Calculations on I2 Te2 Th1(001) in C2/m, #12 with r²SCAN+rVV10 yield a VBM depth below vacuum (semi-local functional) of 5.58 eV and a surface χ (semilocal DFT) of 4.59 eV.
Calculations on the (0001) facet of YOF (yttrium oxyfluoride) in P-3m1, #164 with r²SCAN+rVV10 yield a VBM depth below vacuum (semi-local functional) of 6.79 eV and a surface χ (semilocal DFT) of 1.37 eV.
With r²SCAN+rVV10, we obtain for half-Heusler HfRhSb(110) a VBM depth below vacuum (semi-local functional) of 4.34 eV and a surface χ (semilocal DFT) of 3.10 eV.
With r²SCAN+rVV10, we obtain for Cu2 Ge1 S4 Tl2(100) in P2/c, #13 a VBM depth below vacuum (semi-local functional) of 3.84 eV and a surface χ (semilocal DFT) of 3.07 eV.
With r²SCAN+rVV10, we obtain for the (001) facet of Li4SnS4 (lithium orthothiostannate) in I222, #23 a VBM depth below vacuum (semi-local functional) of 4.65 eV and a surface χ (semilocal DFT) of 2.68 eV.
Calculations on the (100) surface of K2PdAs2 in Cmcm (atoms: as cut) with r2SCAN yield a VBM depth below vacuum (semi-local functional) of 3.79 eV and a surface χ (semilocal DFT) of 2.82 eV.
With r²SCAN+rVV10, we obtain for CuAu-ordered copper aluminum disulfide(100) (against: water) a VBM depth below vacuum (semi-local functional) of 5.44 eV and a surface χ (semilocal DFT) of 3.39 eV.
Calculations on the (01-12) facet of boron subarsenide (B6As) with r²SCAN+rVV10 yield a VBM depth below vacuum (semi-local functional) of 6.30 eV and a surface χ (semilocal DFT) of 3.38 eV.
With r²SCAN+rVV10, we obtain for the (10-11) surface of Li2PbCl6 in P-31m (atoms: as cut) a VBM depth below vacuum (semi-local functional) of 8.03 eV and a surface χ (semilocal DFT) of 6.99 eV.
Calculations on Al1 Au1 I4(100) in I-4, #82 with r²SCAN+rVV10 yield a VBM depth below vacuum (semi-local functional) of 5.89 eV and a surface χ (semilocal DFT) of 3.12 eV.
Calculations on Ga1 S4 Tl1 Zn1(001) in I-4, #82 with r²SCAN+rVV10 yield a VBM depth below vacuum (semi-local functional) of 5.28 eV and a surface χ (semilocal DFT) of 3.78 eV.